DFT results

Within LDA, ZnScAlSnN4 (space group Pm) is found to have a volume of the unit cell of 100.6 Å³ and a number of formula units Z of 1. hexagonal V2OsBe3 (space group P63/mmc) was studied in r²SCAN, where its volume of the unit cell (12 atoms) equals 132.8 Å³.